First-principles data

According to r2SCAN with HSE06 band edges, CdSe(0001) covered by Al (remark: this method failed a lab check: a barrier's change between two contacts on one III–V crystal; this method failed a lab check: a barrier's change between two nitrides or other such compounds on Si or Ge) has an electron barrier of -0.38 eV and a hole barrier of 1.79 eV. In the lab, Al on CdSe shows a Schottky barrier for electrons of 0.36 eV (n-type).